First-principles data

compound & symmetry & functional & remark & result \\
\hline
CsGdO$_2$ & P6$_3$/mmc & SOGGA & - & volume of the conventional unit cell (Z = 2) 147.1 Å³; volume per atom 18.39 Å³ \\
NaLaLi2Cl6 & R3 & r2SCAN+rVV10 & - & volume of the conventional unit cell (hexagonal axes) 696.5 Å³; number of formula units Z 3; volume per atom 23.22 Å³ \\
ZrCuGa & P63/mmc & DFT (r2SCAN) & - & volume of the conventional unit cell (Z = 2) 98.82 Å³; volume per atom 16.47 Å³ \\
H$_2$NaO$_3$PTe & Cm & DFT (PBEsol) & - & volume of the conventional unit cell (Z = 2) 240.5 Å³ \\
Hf$_2$O$_8$SnZr & R3m & MACE-MPA-0 (machine-learned potential) & - & volume of the conventional unit cell (hexagonal axes) 399.5 Å³; number of atoms in the cell 36 \\
CoS$_4$ScV & P4$_1$22 & r2SCAN+rVV10 & - & volume of the conventional unit cell (28 atoms) 521.9 Å³; volume per atom 18.64 Å³ \\
C$_4$Ga$_4$Si & P6$_3$mc & hybrid DFT (HSE06) & - & volume of the conventional unit cell (18 atoms) 213.7 Å³ \\
Mg$_2$Sb$_3$Sr$_2$ & C2/m & r2SCAN+rVV10 & - & volume of the conventional unit cell 870.5 Å³; number of formula units Z 4 \\
CaPd$_5$ & P4/mmm & DFT (r2SCAN) & - & volume of the conventional unit cell (12 atoms) 195.7 Å³ \\
CuCr2O7 & C2/c & r2SCAN+U & - & volume of the conventional unit cell 574.0 Å³; number of atoms in the cell 40 \\
Ca2YFeO5 & P63/mmc & DFT (r2SCAN) & - & volume of the conventional unit cell (18 atoms) 242.5 Å³ \\
CaI2 & P-3m1 & r2SCAN0 & - & volume of the conventional unit cell 128.2 Å³; number of formula units Z 1; volume per atom 42.73 Å³ \\
Bi$_2$FeTe$_5$Zn & P$\bar{3}$m1 & HSE06+D3 & - & volume of the conventional unit cell 521.3 Å³; number of formula units Z 2 \\
fcc ruthenium & - & DFT-LDA & - & volume of the conventional unit cell 52.25 Å³; number of atoms in the cell 4; volume per atom 13.06 Å³ \\
copper(III) fluoride & R$\bar{3}$c & hybrid DFT (HSE06) & doubtful & volume of the conventional unit cell (hexagonal axes, Z = 6) 312.4 Å³; volume per atom 13.02 Å³ \\
Hf$_3$N$_4$Ta & P$\bar{6}$m2 & r2SCAN-L & - & volume of the conventional unit cell (Z = 1) 90.76 Å³; volume per atom 11.34 Å³ \\
Sc2VC2 & C2/c & WC & - & volume of the conventional unit cell 266.1 Å³; number of formula units Z 4 \\
HgSiTe$_4$Zn & I$\bar{4}$ & PW91 & - & volume of the conventional unit cell 464.9 Å³; number of atoms in the cell 14 \\
As$_2$Cu$_2$GaHf$_2$Si & P$\bar{4}$m2 & DFT (PBEsol) & - & volume of the conventional unit cell 125.1 Å³; number of atoms in the cell 8; volume per atom 15.64 Å³ \\
Hg$_3$SbTe$_5$Tl & R$\bar{3}$m & r2SCAN+rVV10 & - & volume of the conventional unit cell (hexagonal axes, Z = 6) 2071 Å³ \\
Ni$_7$V & Amm2 & DFT (PBEsol) & - & volume of the conventional unit cell (Z = 2) 168.8 Å³; volume per atom 10.55 Å³ \\
Au4SnPbSb4 & C2/m & DFT (PBEsol) & - & volume of the conventional unit cell 479.6 Å³; number of atoms in the cell 20 \\
AgNiSi$_6$Sr$_2$ & Amm2 & DFT (r2SCAN) & - & volume of the conventional unit cell 368.6 Å³; number of atoms in the cell 20; volume per atom 18.43 Å³ \\
sodium peroxide & P6$_3$/mmc & MACE-MPA-0 (machine-learned potential) & - & volume of the conventional unit cell (8 atoms) 106.5 Å³ \\